Calculated properties

compound	symmetry	theory	remark	bulk modulus divided by modulus of rigidity	longitudinal acoustic velocity [km/s]	shear-wave speed cs [km/s]	mean sound speed [km/s]	TD [K]	minimum lattice thermal conductivity [W/m-K]
HfPtAg	P4/nmm	DFT (r2SCAN)	metallic, and in good metals electrons carry most of the heat	2.39	4.00	2.08	2.32	264	0.66
NbVTe₄	P2/m	r²SCAN+rVV10	metallic, and in good metals electrons carry most of the heat	1.65	2.93	1.69	1.88	186	0.39
Zr6NbAu	I4/mmm	DFT (r2SCAN)	metallic, and in good metals electrons carry most of the heat	3.05	4.37	2.09	2.35	252	0.62
Ba₅Sb₃	P6₃/mcm	r²SCAN+rVV10	-	1.96	3.06	1.69	1.88	160	0.29
BaSrSb2As2	Pm	r²SCAN+rVV10	metallic, and in good metals electrons carry most of the heat	1.71	3.57	2.05	2.27	217	0.44
CaZrFe₄Si₄	P4/mmm	DFT (r2SCAN)	metallic, and in good metals electrons carry most of the heat	2.03	6.31	3.44	3.84	463	1.2
Y₂GaSbO₇	Imma	DFT (r2SCAN)	-	1.84	7.40	4.16	4.62	601	1.7
La2CuP2O	C2/m	DFT (r2SCAN)	-	2.13	5.09	2.73	3.05	334	0.79
TiPdZn	P3̄m1	DFT (r2SCAN)	metallic, and in good metals electrons carry most of the heat	3.44	5.04	2.31	2.60	314	0.88
Li₂TlAlSe₄	I4̄	r²SCAN+rVV10	-	2.37	3.51	1.82	2.04	208	0.47
Nd2Co2SiC	Immm	DFT (r2SCAN)	metallic, and in good metals electrons carry most of the heat	2.71	4.81	2.39	2.68	306	0.78
Ta₆CoGa₂	P6̄2m	DFT (r2SCAN)	metallic, and in good metals electrons carry most of the heat	2.08	4.89	2.65	2.96	346	0.88
SrZnBiSb	I4/mmm	r²SCAN+rVV10	metallic, and in good metals electrons carry most of the heat	1.67	3.28	1.90	2.10	205	0.42
Ba₆IrAg₂	P2₁/c	DFT (r2SCAN)	metallic, and in good metals electrons carry most of the heat	2.39	2.09	1.09	1.21	102	0.19
MnN	Pmmn	DFT (r2SCAN)	metallic, and in good metals electrons carry most of the heat	3.07	5.31	2.53	2.85	374	1.1
V₂Rh₉Pt	P4/mmm	DFT (r2SCAN)	metallic, and in good metals electrons carry most of the heat	1.81	6.23	3.51	3.91	486	1.3